DFT results

Task: estimate the r2SCAN+rVV10 result for sodium titanium sulfide (Na₈Ti₈S₃₁) (space group P1, #1).
Answer: unit cell volume 987.0 Å³ and number of atoms in the cell 47

Q: What does HSE06+D3 give for potassium fluorochromate (KCrO₃F) (space group P1, #1)?
A: The unit cell volume (12 atoms) is 191.0 Å³.

Task: estimate the rigid-ion Morse (force field) result for Mg2SiO4 (space group Fd-3m).
Answer: cell volume V 542.0 Å³ and number of formula units Z 8

Q: What does PET-OMat-S (machine-learned potential) give for intermetallic Ta₄Co₅ (space group I4/mmm, #139)?
A: The unit cell volume is 247.4 Å³ and the number of atoms in the cell is 18.

Task: estimate the PET-OMat-S (machine-learned potential) result for double perovskite MgSm₂IrO₆.
Answer: unit cell volume (Z = 2) 243.5 Å³

Task: estimate the DFT-PBEsol result for BaSrHfTiO₆ (space group F-43m, #216).
Answer: unit cell volume 522.1 Å³ and number of formula units Z 4

Q: What does DFT-PBEsol give for alpha-iron?
A: The volume of the unit cell (2 atoms) is 21.78 Å³.

Q: What does PET-OMat-S+D3(BJ) (machine-learned potential) give for germanium disulfide (GeS₂) (space group P4₂/nmc, #137)?
A: The cell volume V (6 atoms) is 129.3 Å³.

Q: What does PET-OMAD-S (machine-learned potential) give for Y9Sc2InN12 (space group C2/m)?
A: The volume of the conventional unit cell is 653.1 Å³ and the number of atoms in the cell is 48.

Task: estimate the DFT-PBE result for lead strontium zirconium oxide (PbSrZr₂O₆) (space group Amm2, #38).
Answer: cell volume V 294.2 Å³ and number of atoms in the cell 20

Task: estimate the DFT (r2SCAN) result for bismuth indium ruthenium oxide (BiInRuO₆) (space group P-31c, #163).
Answer: volume of the conventional unit cell 231.3 Å³ and number of atoms in the cell 18

Task: estimate the DFT (r2SCAN) result for lanthanum nickel iodide (La₂Ni₂I) (space group C2/m, #12).
Answer: cell volume V (Z = 2) 264.7 Å³ and volume per atom 26.47 Å³

Q: What does DFT-PBEsol give for intermetallic La₂TbAg (space group Imm2, #44) (remark: not the ground state)?
A: The cell volume is 229.2 Å³, the number of atoms in the cell is 8 and the volume per atom is 28.65 Å³.

Task: estimate the DFT-PBE result for dysprosium titanium silicide (DyTiSi) (space group P4/nmm, #129).
Answer: cell volume V 124.9 Å³ and number of atoms in the cell 6

Task: estimate the r2SCAN+rVV10 result for C₂H₈I₂N₄S₂ (space group C2/c, #15).
Answer: unit-cell volume 1002 Å³ and number of formula units Z 4

Task: estimate the DFT (r2SCAN) result for Lu6AgC2Bi (space group Fm-3m).
Answer: unit cell volume (Z = 4) 854.8 Å³ and volume per atom 21.37 Å³

Task: estimate the PET-OMAD-S (machine-learned potential) result for Mg4SnTe5 (space group Immm).
Answer: cell volume (20 atoms) 534.1 Å³

Q: What does DFT-PBE give for copper manganese scandium selenide (CuMn₂ScSe₄) (space group P4₂/nmc, #137)?
A: The cell volume V (16 atoms) is 444.2 Å³.

Q: What does PET-MAD-S 1.6 (machine-learned potential) give for ScGaAl2N4 (space group P-42m)?
A: The conventional cell volume (8 atoms) is 93.09 Å³.

Q: What does DFT (r2SCAN) give for alpha-tin?
A: The cell volume (8 atoms) is 282.9 Å³ and the volume per atom is 35.37 Å³.

Q: What does DFT (r2SCAN) give for intermetallic Ba₂SrLa₃Ca₆ (space group I4mm, #107)?
A: The cell volume is 1105 Å³ and the number of formula units Z is 2.

Q: What does DFT (r2SCAN) give for intermetallic Ba₃MgIn₃ (space group C2/m, #12)?
A: The unit cell volume (Z = 4) is 1068 Å³.

Task: estimate the HSE06+D3(BJ) result for HfTe₂Se (space group Pm, #6).
Answer: cell volume (8 atoms) 205.7 Å³

Task: estimate the LAK result for Hf₂CB (space group I4₁/amd, #141).
Answer: unit-cell volume 214.9 Å³ and number of atoms in the cell 16